compound, symmetry, theory, result
K2Li2ThSe4 (potassium lithium thorium selenide), "C2/m, no. 12", r2SCAN+rVV10, E_above_hull 12 meV atom⁻¹; cohesion energy 4.17 eV atom⁻¹; crystal density 4.41 g/cm^3; energy of formation including the spin-orbit interaction -1.695 eV atom⁻¹
Ba3NCl3, "C2/m, no. 12", r2SCAN+rVV10, E_above_hull 56 meV atom⁻¹; cohesion energy 4.39 eV atom⁻¹; crystal density 3.96 g/cm^3
calcium triflate (CaC2S2O6F6), "R-3, no. 148", r2SCAN+rVV10, E_above_hull 152 meV atom⁻¹; cohesion energy 4.59 eV atom⁻¹; crystal density 2.28 g/cm^3
CuFeF6, R-3, r2SCAN+U, E_above_hull 0.0 meV atom⁻¹; crystal density 4.08 g/cm^3